Simulation summary

SnClF (Pnma, orthorhombic) was studied in r²SCAN+rVV10, where its volume of the unit cell equals 264.6 Å³ and its number of atoms in the cell equals 12.

Within BEEF-vdW, the Ni-Pt-Pd-Bi compound NiPtPd₈Bi₂ (C2/m, monoclinic) is found to have a cell volume of 407.7 Å³, a number of formula units Z of 2 and a volume per atom of 16.99 Å³.

Within HSE06, the W-Co compound WCo (Pmma, orthorhombic) is found to have a unit cell volume of 50.63 Å³ and a number of formula units Z of 2.

BaSrHfZrO₆ (P2/m, monoclinic) was studied in RPBE, where its unit cell volume (10 atoms) equals 150.0 Å³ and its volume per atom equals 15.00 Å³.

Sc₄GeTe₃ (Pm3̄m, cubic) was studied in PBEsol, where its unit cell volume (Z = 1) equals 187.3 Å³.

rock-salt SnTe (Fm-3m) was studied in CHGNet 0.3.0 (machine-learned potential), where its unit cell volume equals 264.1 Å³, its number of formula units Z equals 4 and its volume per atom equals 33.02 Å³.

Within HSE06, barium lithium telluride (BaLi₂Te₂) (I4/mmm, tetragonal) is found to have a cell volume V (10 atoms) of 283.2 Å³ and a volume per atom of 28.32 Å³.

Within r2SCAN, Hf2ZrAs (Cmcm) is found to have a cell volume (Z = 4) of 325.6 Å³ and a volume per atom of 20.35 Å³.

Cd₃SeS₂ (Cmc2₁, orthorhombic) was studied in r2SCAN, where its conventional cell volume equals 636.0 Å³ and its number of formula units Z equals 4.

Within HSE06, Rb4ZnSbCl3 (P4/nmm) is found to have a cell volume V of 640.8 Å³, a number of formula units Z of 2 and a volume per atom of 35.60 Å³.

MgGeN2 (P3m1) was studied in PBE+D3(BJ), where its unit-cell volume (Z = 1) equals 48.14 Å³.

Ge₃Sb₂Se₃ (Pm3̄m, cubic) was studied in r²SCAN+D4, where its unit cell volume equals 188.1 Å³, its number of atoms in the cell equals 8 and its volume per atom equals 23.51 Å³.

barium promethium protactinium arsenide (Ba₂PmPaAs₄) (P2/m, monoclinic) was studied in r²SCAN+rVV10, where its unit cell volume (Z = 1) equals 242.7 Å³.

Within vdW-DF-cx, NiAs-type NiTe (P6₃/mmc, hexagonal) is found to have a cell volume V (4 atoms) of 73.83 Å³.

sodium uranium plutonium sulfide (Na₂UPu₂S₆) (C2/m, monoclinic) was studied in r²SCAN+rVV10, where its unit cell volume equals 554.0 Å³ and its number of atoms in the cell equals 22.

Within r2SCAN, GaAl2NP2 (P3m1) is found to have a unit cell volume of 101.5 Å³ and a number of atoms in the cell of 6.

strontium bismuth chloride (Sr₂BiCl₂) (I4/mmm, tetragonal) was studied in r2SCAN, where its unit cell volume equals 325.7 Å³ and its number of atoms in the cell equals 10.

Within PET-MAD-S 1.6 (machine-learned potential), CsRbPb₂Sn₂O₇ (P3, trigonal) is found to have a cell volume (13 atoms) of 287.1 Å³.

nickel manganese niobium oxide (NiMn₂NbO₆) (P1, triclinic) was studied in r²SCAN+rVV10, where its cell volume equals 106.8 Å³, its number of formula units Z equals 1 and its volume per atom equals 10.68 Å³.

Ta2Ni2H3 (Pmc21) was studied in r2SCAN, where its cell volume V (14 atoms) equals 129.5 Å³.

the Ni-Zn-Ga-Pb compound Ni₃Zn₃GaPb (Amm2, orthorhombic) was studied in PET-OMat-S (machine-learned potential), where its unit-cell volume (16 atoms) equals 233.8 Å³.

the W-Mo compound W₄Mo (C2/m, monoclinic) was studied in EAM (force field), where its unit cell volume equals 158.7 Å³, its number of formula units Z equals 2 and its volume per atom equals 15.87 Å³.

Tb₂GeSi (Amm2, orthorhombic) was studied in PBEsol, where its cell volume V equals 173.5 Å³, its number of formula units Z equals 2 and its volume per atom equals 21.69 Å³.

Within rev-vdW-DF2, Ti2VMoS8 (Pmm2) is found to have a unit cell volume of 217.4 Å³ and a number of atoms in the cell of 12.